r2SCAN run on Sr4Sn4O11 (Pm) finished: atomic volume = 14.0 Å^3/atom
r2SCAN with HSE06 band edges run on PbAs2O6 (P-31m, trigonal), Pb self-interstitial (Pb(i)) (remark: further charges may be stable) finished: unpaired electron number in the q = +2 state = 0.00, unpaired electron number in the q = +1 state = 1
r2SCAN+rVV10 run on MgZnGe2As4 (I-4, tetragonal) finished: crystallographic density Dx = 4.75 g/cm3, E_compound − E_competing phases = 19 meV atom⁻¹, cohesive energy (E_coh) = 3.25 eV per atom
r2SCAN+rVV10 run on cubic GaAs (110) deposited on cubic Si (110), lattice match 3 (remark: this method missed its lab check) finished: VBM of the film relative to the substrate = -0.01 eV, CBM of the film relative to the substrate = 0.16 eV; vs lab value: the interface of Si with GaAs: valence band offset 0.05 eV (Si's edge is the higher, (110) face, amorphous Si on GaAs(110), photoemission), conduction band offset 0.19 eV (GaAs's edge is the higher, (110) face, amorphous Si on GaAs(110), photoemission)